Simulation summary

Within HSE06, ordered Na0.5Li0.5VS2 (P-3m1) is found to have a volume of 15.0 Å³/atom.